Compound	Space group	Method	Result
orthorhombic manganese nickel germanide (MnNiGe)	Cmcm	SevenNet-0 (machine-learned potential)	unit-cell volume (Z = 4) 151.1 Å³
tetragonal Y-Lu-Au compound YLu2Au3	P4/mmm	r²SCAN	unit cell volume (6 atoms) 132.3 Å³; volume per atom 22.06 Å³
orthorhombic SiGe	Pmna	GFN1-xTB (tight binding)	unit cell volume 184.3 Å³; number of formula units Z 4
InTcO4(TeO3)	P-3	HSE06+D3	unit cell volume 324.6 Å³; number of formula units Z 2; volume per atom 16.23 Å³
NiTe2	Pa-3	LDA	volume of the conventional unit cell 243.0 Å³; number of formula units Z 4
orthorhombic Ba-Zn compound BaZn2	Imma	r²SCAN	volume of the conventional unit cell 309.1 Å³; number of atoms in the cell 12
orthorhombic calcium yttrium copper selenide (CaYCuSe3)	Cmcm	PET-OMat-S (machine-learned potential)	unit cell volume (24 atoms) 562.4 Å³
orthorhombic La5SbS4	Immm	r2SCAN+rVV10	conventional cell volume (20 atoms) 543.4 Å³; volume per atom 27.17 Å³